{"compound": "CaMgTe2", "space_group": "R-3m, #166", "method": "r²SCAN+rVV10", "electron effective mass [mₑ]": 0.39}
{"compound": "double perovskite Ba2NiMoO6", "method": "PBEsol+U", "frequency of the strongest IR mode [cm^-1]": 566, "intensity of the strongest IR band [km/mol]": 4510, "sum of IR intensities [km/mol]": 11366, "highest polar longitudinal optical phonon frequency [cm^-1]": 705}
{"compound": "Ba3ScIn4", "space_group": "P4/mmm", "method": "r2SCAN", "distance between nearest indium atoms [Å]": 3.10, "dNN(Sc–In) [Å]": 3.14, "dNN(Ba–In) [Å]": 3.67}
{"compound": "Y5Mg4Ru4", "space_group": "I4/m, #87", "method": "r2SCAN", "imaginary part of the interband dielectric function at 3 eV": 16, "imaginary part of the interband dielectric function at 5 eV": 4.4}
{"compound": "La2Pt5Zn3", "space_group": "Ibam", "method": "r2SCAN", "number of 5d electrons per lanthanum atom in filled states": 2.1, "DOS-weighted average of E − EF over occupied La 5d states [eV]": -3.16, "number of 4f electrons per lanthanum atom in filled states": 0.2, "DOS-weighted average of E − EF over occupied La 4f states [eV]": -2.21, "number of 5d electrons per platinum atom in filled states": 9.2, "DOS-weighted average of E − EF over occupied Pt 5d states [eV]": -3.21}
{"compound": "ordered W0.875Mo0.125Se2", "space_group": "P-6m2, #187", "method": "r²SCAN+rVV10 and r²SCAN", "most intense Raman peak [cm^-1]": 254, "percentage share of the strongest Raman line in the spectrum's area": 69, "absolute Raman scattering efficiency of the strongest line [×10⁻⁹ per cm per sr]": 2800, "summed Raman efficiency ΣS_i (all peaks) [×10⁻⁹ per cm per sr]": 4100, "mean optical dielectric constant": 11.86}
{"compound": "Sn4TeS3", "space_group": "Pm", "system": "holes", "method": "r²SCAN with spin–orbit coupling", "remark": "The undoped crystal's own electrons and holes change the coefficient by 10 μV/K or more up to 10¹⁸ per cm³ at 600 K and up to 10¹⁹ at 900 K, and the second set's often at heavier doping and lower temperature too. Those values hang on the gap, and on giving electrons and holes the same relaxation time. r2SCAN usually makes a gap too narrow. HSE06 gives these bands a gap of 0.66 eV", "S (600 K, doping 1e+18 cm⁻³) [μV K⁻¹]": 457, "S (600 K, doping 1e+19 cm⁻³) [μV K⁻¹]": 334, "S (600 K, doping 1e+20 cm⁻³) [μV K⁻¹]": 137, "S (600 K, doping 1e+21 cm⁻³) [μV K⁻¹]": 41}
{"compound": "ThPd6Sn", "space_group": "Fm-3m", "system": "(311) surface", "method": "r2SCAN", "surface formation energy [J/m^2]": 1.47}
{"compound": "Fr2NaInBr6", "space_group": "Fm-3m", "method": "r²SCAN+rVV10", "highest nuclear quadrupole resonance frequency of bromine [MHz]": 97.2}
{"compound": "TiNbCo2Cu", "space_group": "Pmc21", "method": "SOGGA", "average volume per atom [A^3/atom]": 13.1}
{"compound": "CaMg2BiN", "space_group": "P4/mmm, #123", "method": "r2SCAN", "colour parameter L*": 67, "a* value": 0.00, "yellowness (b*)": -5, "CIE 1976 a,b chroma": 5}
{"compound": "Ti2FeRhSb2", "space_group": "R3m", "system": "(0001) surface, ending in Sb over Fe", "method": "r2SCAN", "work function φ [eV]": 4.96}